{"formula": "B2 MgAg", "sg": "Pm-3m", "xc": "r²SCAN", "volume of the unit cell [Å³]": 35.93, "number of formula units Z": 1, "volume per atom [Å³]": 17.96}